{"compound": "patronite vanadium tetrasulfide", "method": "r2SCAN+rVV10", "wavenumber shift per unit pressure of the highest-lying mode [cm-1/GPa]": 0.1, "mode Grüneisen parameter γ(ω_max)": 0.00, "lowest Grüneisen parameter among modes from 50 cm-1 upward": -0.1, "modulus of volume elasticity [GPa]": 18}
{"compound": "Ti3GeO8", "space_group": "C222", "method": "r2SCAN", "wavenumber shift per unit pressure of the highest-lying mode [cm-1/GPa]": 5.6, "mode Grüneisen parameter γ(ω_max)": 1.32, "lowest Grüneisen parameter among modes from 50 cm-1 upward": -5.4, "modulus of volume elasticity [GPa]": 196}
{"compound": "cobalt rhodite (CoRh₂O₄)", "space_group": "Fd3̄m, no. 227", "method": "r2SCAN+U", "wavenumber shift per unit pressure of the highest-lying mode [cm-1/GPa]": 4.5, "mode Grüneisen parameter γ(ω_max)": 1.47, "lowest Grüneisen parameter among modes from 50 cm-1 upward": -0.06, "modulus of volume elasticity [GPa]": 201}
{"compound": "Rb2(OH)Br", "space_group": "P21/m", "method": "r2SCAN+rVV10", "wavenumber shift per unit pressure of the highest-lying mode [cm-1/GPa]": 0.1, "mode Grüneisen parameter γ(ω_max)": 0.00, "lowest Grüneisen parameter among modes from 50 cm-1 upward": -0.12, "modulus of volume elasticity [GPa]": 18}